r²SCAN predicts that LiZrIrGe (space group No. 216) has an energy above hull (E_hull) of 0.0 meV per atom, an E_coh of 5.40 eV per atom, a volumetric mass density of 9.87 g/cc and a spin-orbit-corrected formation energy per atom of -0.824 eV per atom. r²SCAN with HSE06 band edges predicts that the O self-interstitial (O_i) in celestine (SrSO4) has a number of unpaired electrons per defect of charge +2 of 0.00, a number of unpaired electrons per defect of charge +1 of 1, a number of unpaired electrons per defect of charge 0 of 0.00 and a number of unpaired electrons per defect of charge -2 of 0.00. r²SCAN gives Co3Pd5 (space group P4/mmm) a lightness (L*) of 85, an a* of 0.00, a CIELAB b* of 4 and a CIELAB chroma of 4. r²SCAN gives Cd3SnSe4 (space group I-42m) (+2% uniaxial strain along [100], other dimensions held) a lowest zone-center optical phonon frequency (negative if imaginary) of 37.41 1/cm.